According to r2SCAN+U shifted to the HSE06 gap, monoclinic Cl₆Cs₃I₂U (C2/m, no. 12) has a refractive index at 589 nm for light polarized at 39° to a of 1.67, a refractive index at 589 nm for light polarized along b of 1.69 and a n (λ = 589 nm, E at 38° to c) of 1.93.
At the r2SCAN+U+rVV10 shifted to the HSE06 gap level, MoF4 (P42/mnm) shows a n⊥c (λ = 589 nm) of 1.74 and a nc(589 nm) of 1.65.
According to r2SCAN+rVV10 shifted to the HSE06 gap, rhombohedral LuGaSe₂ (lutetium gallium selenide) (R3̄m, no. 166) has a n⊥c (λ = 589 nm) of 3.24 and a nc(589 nm) of 3.42.
At the r2SCAN shifted to the HSE06 gap level, orthorhombic O₃W (Pbcn, no. 60) shows a real part of the refractive index for E ∥ a at 589 nm of 2.47, a refractive index at 589 nm for light polarized along b of 2.31 and a nc(589 nm) of 2.36. Measurements on O3W (P21/c) find a refractive index of 2.5 (single crystal, 298 K, mean of principal indices, modified Chaulnes method).
According to r2SCAN+rVV10 shifted to the HSE06 gap, monoclinic GeSe₄Tl₂U (P2/m, no. 10) has a n (λ = 589 nm, E at 4° to c) of 3.44, a 589 nm index of refraction with vibration direction approximately normal to (100) of 3.49 and a refractive index at 589 nm for light polarized along b of 3.78.
At the r2SCAN+U+rVV10 shifted to the HSE06 gap level, monoclinic Cl₄H₂Mn (C2/m, no. 12) shows a n (λ = 589 nm, E at 30° to c) of 1.67, a refractive index at 589 nm for light polarized along b of 1.71 and a refractive index at 589 nm for light polarized at 25° to a of 1.88.
At the r2SCAN+U+rVV10 shifted to the HSE06 gap level, triclinic Cl₆HMoTl (P1, no. 1) shows a principal refractive index at 589 nm (33° from b) of 1.98, a refractive index at 589 nm for light polarized at 57° to a of 2.33 and a nc(589 nm) of 2.53.
According to r2SCAN shifted to the HSE06 gap, LaCuO3 (P21/c) has a n (λ = 589 nm, E at 6° to c) of 2.16, a refractive index at 589 nm for light polarized along b of 2.44 and a 589 nm index of refraction with vibration direction approximately normal to (100) of 2.64.
According to r2SCAN shifted to the HSE06 gap, trigonal RbKNpF₆ (rubidium potassium neptunium fluoride) (P3̄1c, no. 163) has a n⊥c (λ = 589 nm) of 1.42 and a nc(589 nm) of 1.40.
At the r2SCAN+rVV10 shifted to the HSE06 gap level, triclinic C₇H₁₁N₃O₃ (P1̄, no. 2) shows a refractive index at 589 nm for light polarized at 7° to a of 1.59, a principal refractive index at 589 nm (21° from b) of 1.86 and a refractive index at 589 nm approximately along c* of 2.64.
At the r2SCAN+U shifted to the HSE06 gap level, GaVO3 (Cmcm) shows a real part of the refractive index for E ∥ a at 589 nm of 2.10, a refractive index at 589 nm for light polarized along b of 2.17 and a nc(589 nm) of 2.09.
At the r2SCAN shifted to the HSE06 gap level, In2Nb3Cl9 (C2/m) shows a refractive index at 589 nm for light polarized along b of 2.15, a refractive index at 589 nm for light polarized at 55° to a of 2.18 and a n (λ = 589 nm, E at 29° to c) of 2.26.
At the r2SCAN shifted to the HSE06 gap level, monoclinic K₄IrO₄ (potassium iridium oxide) (C2/m, no. 12) shows a refractive index at 589 nm for light polarized at 29° to a of 1.69, a principal refractive index at 589 nm (23° from b) of 2.04 and a n (λ = 589 nm, E at 49° to c) of 2.04.
According to r2SCAN+U+rVV10 shifted to the HSE06 gap, TlCaMnCl6 (P-3) has a n⊥c (λ = 589 nm) of 1.58 and a nc(589 nm) of 1.32.
At the r2SCAN+U shifted to the HSE06 gap level, tetragonal Ca₈Mn₅Ti₃O₂₄ (calcium manganese titanium oxide) (P4/mmm, no. 123) shows a n⊥c (λ = 589 nm) of 2.60 and a nc(589 nm) of 2.54.
At the r2SCAN+rVV10 shifted to the HSE06 gap level, monoclinic C₁₆H₁₄O₂ (P2₁, no. 4) shows a refractive index at 589 nm for light polarized along b of 1.66, a refractive index at 589 nm for light polarized at 37° to a of 1.87 and a n (λ = 589 nm, E at 32° to c) of 2.09.
According to r2SCAN shifted to the HSE06 gap, monoclinic DyFMoO₄ (P2₁/c, no. 14) has a n (λ = 589 nm, E at 27° to c) of 1.96, a refractive index at 589 nm for light polarized at 51° to a of 2.01 and a refractive index at 589 nm for light polarized along b of 2.03.
According to r2SCAN+rVV10 shifted to the HSE06 gap, orthorhombic K₄Au₂BiAs (potassium gold bismuth arsenide) (Amm2, no. 38) has a real part of the refractive index for E ∥ a at 589 nm of 3.85, a refractive index at 589 nm for light polarized along b of 2.83 and a nc(589 nm) of 4.17.
According to r2SCAN+rVV10 shifted to the HSE06 gap, tetragonal BaCu₂Te₂ (barium copper telluride) (I4/mmm, no. 139) has a n⊥c (λ = 589 nm) of 3.30 and a nc(589 nm) of 4.03.
At the r2SCAN shifted to the HSE06 gap level, orthorhombic Sr₂GaTiS₅ (strontium gallium titanium sulfide) (Cmc2₁, no. 36) shows a real part of the refractive index for E ∥ a at 589 nm of 2.46, a refractive index at 589 nm for light polarized along b of 2.33 and a nc(589 nm) of 2.30.
At the r2SCAN+rVV10 shifted to the HSE06 gap level, monoclinic AuBr₂Cl₂Tl (C2/c, no. 15) shows a 589 nm index of refraction with vibration direction approximately normal to (100) of 2.58, a n (λ = 589 nm, E at 10° to c) of 2.65 and a refractive index at 589 nm for light polarized along b of 2.99.